Calculated properties

Calculations on RaSnO3 (space group Pm-3m) with PBEsol (remark: without LO-TO splitting) yield a highest phonon wavenumber at q = 0 (without LO–TO splitting) of 554 1/cm. With r2SCAN, we obtain for TaMoCo4 (space group P-3m1) a degree of spin polarisation around EF of -24.79 %, a VRH shear modulus G of 78.58 GPa, a single-crystal elastic constant C11 of 341.0 GPa, a single-crystal elastic constant C12 of 174.9 GPa, a single-crystal elastic constant C13 of 143.6 GPa and a single-crystal elastic constant C33 of 308.9 GPa. With r2SCAN, we obtain for the complex formed by O at the N position and Mg at the Al position in wurtzite AlN (space group P63mc, No. 186) a pairing energy (energy released on pairing) for (Mg_Al-O_N)^+ formed from Mg_Al^0 + O_N^+ of 0.64 eV and a pairing energy (energy released on pairing) for (Mg_Al-O_N)^0 formed from Mg_Al^- + O_N^+ of 1.14 eV. Calculations on Y2V4Zn3N3 (space group C2/c) with r2SCAN yield an average QTAIM atomic volume of Y of 14.1 Å³, an average QTAIM atomic volume of V of 10.7 Å³, an average QTAIM atomic volume of Zn of 19.3 Å³ and an average QTAIM atomic volume of N of 11.1 Å³. Calculations on the Cmcm HfSi2(010)/I4/mmm Ca4As2O(001) interface with r2SCAN+rVV10 yield a shortest nearest-neighbour distance across the interface of 2.77 Å. Calculations on n-type carriers in PbPdO2 (space group Imma, No. 74) with HSE06 + spin-orbit coupling yield a thermoelectric power (TEP) at 300 K with doping of 1e+18 per cubic centimetre of -534 uV/K, a thermoelectric power (TEP) at 300 K with doping of 1e+19 per cubic centimetre of -341 uV/K, a thermoelectric power (TEP) at 300 K with doping of 1e+20 per cubic centimetre of -170 uV/K and a thermoelectric power (TEP) at 300 K with doping of 1e+21 per cubic centimetre of -50 uV/K. Calculations on BaSnNb2O8(110) (space group C2/m, No. 12) (slab thickness = 10.0 Å) with PBEsol yield a valence band maximum below the vacuum level of 6.6 eV. With r2SCAN+rVV10, we obtain for Pnnm CrB4(001) on P63/mmc WB2(0001) a work of separation (WoS) of 5.91 J/m^2, a shortest nearest-neighbour distance across the interface of 2.19 Å and a Φ(CrB4) − Φ(WB2) of 0.15 eV.